crystal; symmetry; method; result
Sr2W2O3N3; R-3m; DFT-r2SCAN; "cell volume (hexagonal axes) 377.1 Å³; number of atoms in the cell 30"
SrFe2P2; I4/mmm; MACE-MPA-0 (machine-learned potential); "cell volume (10 atoms) 164.8 Å³; volume per atom 16.48 Å³"
ordered Na0.5Li0.5NbO3; R3; PET-OMAD-S+D3(BJ) (machine-learned potential); cell volume (hexagonal axes, 30 atoms) 332.5 Å³
NdScSi; I4/mmm; DFT-r2SCAN; cell volume (Z = 4) 293.9 Å³
Co2PtNi3; Amm2; SevenNet-0 (machine-learned potential); "cell volume (12 atoms) 141.0 Å³; volume per atom 11.75 Å³"
PdTeI; P4_2/mmc; r2SCAN+rVV10; "cell volume (12 atoms) 351.8 Å³; volume per atom 29.32 Å³"
Hg6Zn5CdSe4Te8; Fmm2; DFT-PBEsol; "cell volume 2845 Å³; number of formula units Z 4"
Y2NbReN6; R3; DFT-r2SCAN; cell volume (hexagonal axes, Z = 3) 373.2 Å³
InGaP2; P3m1; DFT-r2SCAN; "cell volume 183.6 Å³; number of formula units Z 2; volume per atom 22.94 Å³"
Zn4SeS2Te; Amm2; PET-MAD-S 1.6 (machine-learned potential); "cell volume 360.1 Å³; number of formula units Z 2; volume per atom 22.51 Å³"
In3Al4P7; R3m; HISS+SOC; cell volume (hexagonal axes, Z = 3) 937.0 Å³
ZnSnN2; P-6m2; optB88-vdW; cell volume (Z = 1) 57.25 Å³
ordered Mg0.25Zn0.75NH2F; P1; DFT-HSE06; "cell volume 238.2 Å³; number of atoms in the cell 20; volume per atom 11.91 Å³"
LaAuIn5; P4/mmm; DFT (LDA); cell volume (7 atoms) 167.3 Å³
La3AgO6; P2/m; vdW-DF2; "cell volume 169.0 Å³; number of atoms in the cell 10"
gallium(III) arsenide; P4_2/mnm; DFT-PBEsol; "cell volume 191.5 Å³; number of atoms in the cell 8"
AgSbTi2O6; R3; MACE-MPA-0 (machine-learned potential); "cell volume (hexagonal axes) 430.3 Å³; number of atoms in the cell 30"
LiLa2VO6; R-3; DFT-r2SCAN; cell volume (hexagonal axes, 30 atoms) 346.5 Å³
divanadium carbide; R-3m; DFT-HSE06; cell volume (hexagonal axes, 9 atoms) 96.57 Å³
Sc2MgH6; P-3m1; DFT-r2SCAN; "cell volume 80.46 Å³; number of formula units Z 1"
CaTe2O5; P2_1/c; B3LYP; "cell volume 594.9 Å³; number of atoms in the cell 32"
Cs2Pb2ClF5; P4mm; DFT-r2SCAN; cell volume (Z = 1) 254.8 Å³
TiHf; P4/mmm; MACE-MPA-0 (machine-learned potential); "cell volume 39.94 Å³; number of formula units Z 1"
PdIn6; P4/mmm; DFT-r2SCAN; cell volume (7 atoms) 171.9 Å³